DFT results

SrTcBr6 (C2/m) | DFT-HSE06 | theoretical smallest direct band-gap energy Eg,dir: 2.56 eV
ZrIrSi2 (Cmcm) | DFT-r2SCAN | reflectance dip wavelength: 570 nm | reflectance at the dip: 47 %
Cs2Te2 (Pbam) | the study of doping limits (r2SCAN+rVV10, against HSE06's band edges) | p-type Fermi level limit above Ev: -0.67 eV
La2NiIr3Al4 (P-4m2) | DFT-r2SCAN | plasma energy ħω_p: 3.94 eV | root mean square (RMS) electron velocity on the Fermi surface: 4.43 ×10⁵ m/s | product of electrical resistivity ρ and carrier mean free path λ: 14.5 ×10⁻¹⁶ Ω m² | plasma frequency along the direction where it is lowest: 3.18 eV | ħω_p (max): 4.26 eV | electrical resistivity times electron mean free path (ρ·λ) for transport along the best axis: 12.1 ×10⁻¹⁶ Ω m²
CaGeSe2 (Pm), p-type transport | r2SCAN+SOC (remark: The undoped crystal's own electrons and holes change the coefficient by 10 μV/K or more up to 10¹⁸ per cm³ at 900 K, and the second set's often at heavier doping and lower temperature too. Those values hang on the gap, and on giving electrons and holes the same relaxation time. r2SCAN usually makes a gap too narrow. HSE06 gives these bands a gap of 1.05 eV) | S at carrier concentration 1e+18 cm⁻³ and T = 900 K: 556 μV K⁻¹ | S at carrier concentration 1e+19 cm⁻³ and T = 900 K: 421 μV K⁻¹ | S at carrier concentration 1e+20 cm⁻³ and T = 900 K: 241 μV K⁻¹ | S at carrier concentration 1e+21 cm⁻³ and T = 900 K: 103 μV K⁻¹
Ba2SnAs2 (P21/c) | r2SCAN+rVV10 | volume per atom: 33.2 Å^3/atom
CeCd3As3 (Cmcm) | r2SCAN+rVV10 | E_hull: 0.0 meV/atom | cohesive energy (E_coh): 3.13 eV atom⁻¹ | crystal density: 6.50 g cm⁻³
AuGaGeSe4 (I-4) | r2SCANh | theoretical Eg: 1.64 eV